DFT results

## LaSm₂Co (space group Pnma, orthorhombic)
DFT (r2SCAN) results
unit cell volume (16 atoms): 448.5 Å³

## Zr₂TaGe₂ (space group P4/mbm, tetragonal)
r²SCAN+SOC results
unit cell volume (Z = 2): 183.6 Å³

## Sr3Ca3Co2CuAl3 (space group Cm)
DFT (r2SCAN) results
unit cell volume (24 atoms): 727.0 Å³

## WO₃ (space group R3c, rhombohedral)
DFT (r2SCAN) results
unit cell volume (hexagonal axes): 323.8 Å³
number of atoms in the cell: 24
volume per atom: 13.49 Å³

## NaICl₂ (space group P6₃/mmc, hexagonal)
hybrid DFT (HSE06) results
unit cell volume: 264.5 Å³
number of formula units Z: 2

## SrAu2Al (space group Pnma)
DFT (r2SCAN) results
unit cell volume (Z = 4): 368.6 Å³

## Cu₄AgAl₃ (space group Pmma, orthorhombic)
DFT (r2SCAN) results
unit cell volume: 212.6 Å³
number of atoms in the cell: 16

## YbCuSb (space group P6₃/mmc, hexagonal)
DFT (r2SCAN) results
unit cell volume (6 atoms): 133.9 Å³

## HfV₂CN₂ (space group I4mm, tetragonal)
HSE12s+SOC results
unit cell volume (Z = 2): 117.7 Å³

## CoNi3Sn4 (space group R3)
PET-OMat-S (machine-learned potential) results
unit cell volume (hexagonal axes, Z = 3): 391.7 Å³

## tetragonal CsO₂
r²SCAN0 results
unit cell volume: 140.8 Å³
number of atoms in the cell: 6

## Ti₂Ag₂Al (space group I4/mmm, tetragonal)
DFT (r2SCAN) results
unit cell volume (Z = 2): 167.2 Å³

## CaLa2ZrO6 (space group Ibca)
DFT (r2SCAN) results
unit cell volume (Z = 8): 1284 Å³

## In₄SnTe₄ (space group Pa-3, cubic)
BEEF-vdW results
unit cell volume: 2670 Å³
number of formula units Z: 8

## HgSiS (space group P3m1, trigonal)
rev-vdW-DF2 results
unit cell volume (3 atoms): 70.38 Å³

## pyrite PdSe₂
DFT-LDA results
unit cell volume (12 atoms): 226.1 Å³

## monoclinic KO₃Cl
DFT (PBEsol) results
unit cell volume (10 atoms): 173.9 Å³
volume per atom: 17.39 Å³

## Ag₂CuAl₄ (space group R3m, rhombohedral)
hybrid DFT (HSE06) results
unit cell volume (hexagonal axes): 334.0 Å³
number of atoms in the cell: 21

## CsRb(N₃)₂ (space group P4/m, tetragonal)
DFT (r2SCAN) results
unit cell volume: 162.1 Å³
number of formula units Z: 1

## La₄AsS₃ (space group Pm-3m, cubic)
r²SCAN+rVV10 results
unit cell volume (8 atoms): 210.6 Å³
volume per atom: 26.33 Å³

## Pd₅Cu₃ (space group C2/m, monoclinic)
DFT (r2SCAN) results
unit cell volume: 446.0 Å³
number of atoms in the cell: 32
volume per atom: 13.94 Å³

## Ta₂WCo₉ (space group P-3m1, trigonal)
PET-OMat-S (machine-learned potential) results
unit cell volume: 142.5 Å³
number of atoms in the cell: 12

## Ba₂BiNbO₆ (space group P4/mmm, tetragonal)
DFT (PBE) results
unit cell volume (Z = 1): 161.7 Å³

## V₂NbMoO₈ (space group Cmmm, orthorhombic)
PET-OMat-S (machine-learned potential) results
remark: doubtful: it relaxed to a cell whose proportions differ from the given one's by over 8%
unit cell volume (Z = 2): 272.4 Å³